Simulation summary

Mg8Sc15VO32 (R-3m, #166) by PBE0 => volume of the conventional unit cell (hexagonal axes, Z = 3) 1987 Å³